1. intermetallic Ca3Cu8Ag (space group R3m, No. 160): DFT-r2SCAN Ca 3d partial density of states at the Fermi level per eV per Ca atom 0.63, Cu 3d partial density of states at the Fermi level per eV per Cu atom 0.12, Ag 4d partial density of states at the Fermi level per eV per Ag atom 0.028
2. La8CoRuPt2 (space group P2/m): DFT-r2SCAN La 5d partial density of states at the Fermi level per eV per La atom 0.84, La 4f partial density of states at the Fermi level per eV per La atom 0.078, Co 3d partial density of states at the Fermi level per eV per Co atom 0.21, Ru 4d partial density of states at the Fermi level per eV per Ru atom 0.13, Pt 5d partial density of states at the Fermi level per eV per Pt atom 0.080
3. ZrFe4Cu (space group F-43m): DFT-r2SCAN Zr 4d partial density of states at the Fermi level per eV per Zr atom 0.40, Fe 3d partial density of states at the Fermi level per eV per Fe atom 0.36, Cu 3d partial density of states at the Fermi level per eV per Cu atom 0.083
4. calcium zinc aluminum germanide (Ca2Zn3AlGe4) (space group P-4m2, No. 115): DFT-r2SCAN Ca 3d partial density of states at the Fermi level per eV per Ca atom 0.12, Zn 3d partial density of states at the Fermi level per eV per Zn atom 0.007, Al 3p partial density of states at the Fermi level per eV per Al atom 0.13, Ge 4s partial density of states at the Fermi level per eV per Ge atom 0.044, Ge 4p partial density of states at the Fermi level per eV per Ge atom 0.16
5. Li2Sc2PdPtAl2 (space group P-4m2, No. 115): DFT-r2SCAN Sc 3d partial density of states at the Fermi level per eV per Sc atom 1.40, Pd 4d partial density of states at the Fermi level per eV per Pd atom 0.24, Pt 5d partial density of states at the Fermi level per eV per Pt atom 0.29, Al 3p partial density of states at the Fermi level per eV per Al atom 0.94
6. Y2RhSn2 (space group C2/m): DFT-r2SCAN Y 4d partial density of states at the Fermi level per eV per Y atom 0.60, Rh 4d partial density of states at the Fermi level per eV per Rh atom 0.40, Sn 5s partial density of states at the Fermi level per eV per Sn atom 0.019, Sn 5p partial density of states at the Fermi level per eV per Sn atom 0.27
7. calcium aluminum germanide (Ca2Al2Ge3) (space group C2/m, No. 12): DFT-r2SCAN Ca 3d partial density of states at the Fermi level per eV per Ca atom 0.20, Al 3p partial density of states at the Fermi level per eV per Al atom 0.078, Ge 4s partial density of states at the Fermi level per eV per Ge atom 0.012, Ge 4p partial density of states at the Fermi level per eV per Ge atom 0.50
8. Rb4K3F8 (space group C2/m): DFT-r2SCAN F 2p partial density of states at the Fermi level per eV per F atom 1.79
9. lanthanum platinum aluminum silicide (LaPtAlSi2) (space group I4mm, No. 107): DFT-r2SCAN La 5d partial density of states at the Fermi level per eV per La atom 0.30, La 4f partial density of states at the Fermi level per eV per La atom 0.12, Pt 5d partial density of states at the Fermi level per eV per Pt atom 0.20, Al 3p partial density of states at the Fermi level per eV per Al atom 0.28, Si 3p partial density of states at the Fermi level per eV per Si atom 0.25
10. Hf6Rh5Ir (space group Immm): DFT-r2SCAN Hf 5d partial density of states at the Fermi level per eV per Hf atom 0.66, Rh 4d partial density of states at the Fermi level per eV per Rh atom 0.57, Ir 5d partial density of states at the Fermi level per eV per Ir atom 0.57
11. intermetallic V6WCr (space group Cmmm, No. 65): DFT-r2SCAN V 3d partial density of states at the Fermi level per eV per V atom 1.18, W 5d partial density of states at the Fermi level per eV per W atom 0.47, Cr 3d partial density of states at the Fermi level per eV per Cr atom 0.97
12. Co22B6Sb (space group Fm-3m, No. 225): DFT-r2SCAN Co 3d partial density of states at the Fermi level per eV per Co atom 0.56, B 2p partial density of states at the Fermi level per eV per B atom 0.20, Sb 5s partial density of states at the Fermi level per eV per Sb atom 0.012, Sb 5p partial density of states at the Fermi level per eV per Sb atom 0.27
13. ordered Sr0.5Ca0.5Ag2 (space group Imm2, No. 44): DFT-r2SCAN Sr 4d partial density of states at the Fermi level per eV per Sr atom 0.49, Ca 3d partial density of states at the Fermi level per eV per Ca atom 0.34, Ag 4d partial density of states at the Fermi level per eV per Ag atom 0.026
14. intermetallic Hf2NiAl8 (space group P4/mmm, No. 123): DFT-r2SCAN Hf 5d partial density of states at the Fermi level per eV per Hf atom 0.67, Ni 3d partial density of states at the Fermi level per eV per Ni atom 0.29, Al 3p partial density of states at the Fermi level per eV per Al atom 0.20
15. RbHg3F9 (space group P6/mmm): DFT-r2SCAN Hg 5d partial density of states at the Fermi level per eV per Hg atom 0.47, F 2p partial density of states at the Fermi level per eV per F atom 0.28
16. intermetallic NbNi6Al (space group P-6m2, No. 187): DFT-r2SCAN Nb 4d partial density of states at the Fermi level per eV per Nb atom 0.37, Ni 3d partial density of states at the Fermi level per eV per Ni atom 0.26, Al 3p partial density of states at the Fermi level per eV per Al atom 0.19
17. intermetallic Hf5ZrIn6 (space group Cmmm, No. 65): DFT-r2SCAN Hf 5d partial density of states at the Fermi level per eV per Hf atom 0.84, Zr 4d partial density of states at the Fermi level per eV per Zr atom 0.90, In 5s partial density of states at the Fermi level per eV per In atom 0.024, In 5p partial density of states at the Fermi level per eV per In atom 0.17
18. Ba4TeSeI2 (space group P2/m): r²SCAN+rVV10 Ba 5d partial density of states at the Fermi level per eV per Ba atom 0.83, Te 5s partial density of states at the Fermi level per eV per Te atom 0.001, Te 5p partial density of states at the Fermi level per eV per Te atom 0.048, Se 4p partial density of states at the Fermi level per eV per Se atom 0.031, I 5p partial density of states at the Fermi level per eV per I atom 0.041
19. intermetallic Ba2AuZn2 (space group C2/m, No. 12): DFT-r2SCAN Ba 5d partial density of states at the Fermi level per eV per Ba atom 1.02, Au 5d partial density of states at the Fermi level per eV per Au atom 0.046, Zn 3d partial density of states at the Fermi level per eV per Zn atom 0.005
20. intermetallic TaMnCo (space group Imma, No. 74): DFT-r2SCAN Ta 5d partial density of states at the Fermi level per eV per Ta atom 0.84, Mn 3d partial density of states at the Fermi level per eV per Mn atom 0.44, Co 3d partial density of states at the Fermi level per eV per Co atom 0.61
21. intermetallic Y3Ru2Sn3 (space group C2/m, No. 12): DFT-r2SCAN Y 4d partial density of states at the Fermi level per eV per Y atom 0.32, Ru 4d partial density of states at the Fermi level per eV per Ru atom 0.71, Sn 5s partial density of states at the Fermi level per eV per Sn atom 0.051, Sn 5p partial density of states at the Fermi level per eV per Sn atom 0.36
22. intermetallic Ba6Au5Sn (space group Immm, No. 71): DFT-r2SCAN Ba 5d partial density of states at the Fermi level per eV per Ba atom 0.90, Au 5d partial density of states at the Fermi level per eV per Au atom 0.053, Sn 5s partial density of states at the Fermi level per eV per Sn atom 0.029, Sn 5p partial density of states at the Fermi level per eV per Sn atom 0.61
23. La3Pd2Cu3 (space group Cmcm): DFT-r2SCAN La 5d partial density of states at the Fermi level per eV per La atom 1.03, La 4f partial density of states at the Fermi level per eV per La atom 0.087, Pd 4d partial density of states at the Fermi level per eV per Pd atom 0.11, Cu 3d partial density of states at the Fermi level per eV per Cu atom 0.076
24. CuCoTiS4 (space group Imma): DFT-r2SCAN Cu 3d partial density of states at the Fermi level per eV per Cu atom 0.027, Co 3d partial density of states at the Fermi level per eV per Co atom 0.011, Ti 3d partial density of states at the Fermi level per eV per Ti atom 0.098, S 3p partial density of states at the Fermi level per eV per S atom 0.022
25. intermetallic Sr2Rh3Sn4 (space group Fmmm, No. 69): DFT-r2SCAN Sr 4d partial density of states at the Fermi level per eV per Sr atom 0.26, Rh 4d partial density of states at the Fermi level per eV per Rh atom 0.43, Sn 5s partial density of states at the Fermi level per eV per Sn atom 0.050, Sn 5p partial density of states at the Fermi level per eV per Sn atom 0.43
26. Heusler ScCu2In (space group Fm-3m, No. 225): DFT-r2SCAN Sc 3d partial density of states at the Fermi level per eV per Sc atom 0.76, Cu 3d partial density of states at the Fermi level per eV per Cu atom 0.082, In 5s partial density of states at the Fermi level per eV per In atom 0.017, In 5p partial density of states at the Fermi level per eV per In atom 0.28
27. nickel silicide (Ni5Si) (space group Amm2, No. 38): DFT-r2SCAN Ni 3d partial density of states at the Fermi level per eV per Ni atom 1.11, Si 3p partial density of states at the Fermi level per eV per Si atom 0.18
28. intermetallic ZrTa5 (space group Cmmm, No. 65): DFT-r2SCAN Zr 4d partial density of states at the Fermi level per eV per Zr atom 1.21, Ta 5d partial density of states at the Fermi level per eV per Ta atom 1.18
29. TbH3 (space group Fm-3m): DFT-r2SCAN Tb 5d partial density of states at the Fermi level per eV per Tb atom 0.22, H 1s partial density of states at the Fermi level per eV per H atom 0.007
30. magnesium tantalum nitride (MgTaN2) (space group P4/mmm, No. 123): DFT-r2SCAN Ta 5d partial density of states at the Fermi level per eV per Ta atom 0.51, N 2p partial density of states at the Fermi level per eV per N atom 0.069
31. titanium germanide (Ti3Ge2) (space group P4/mbm, No. 127): DFT-r2SCAN Ti 3d partial density of states at the Fermi level per eV per Ti atom 0.98, Ge 4s partial density of states at the Fermi level per eV per Ge atom 0.006, Ge 4p partial density of states at the Fermi level per eV per Ge atom 0.11
32. Ca2MgRh2In3 (space group Cm): DFT-r2SCAN Ca 3d partial density of states at the Fermi level per eV per Ca atom 0.28, Rh 4d partial density of states at the Fermi level per eV per Rh atom 0.47, In 5s partial density of states at the Fermi level per eV per In atom 0.053, In 5p partial density of states at the Fermi level per eV per In atom 0.49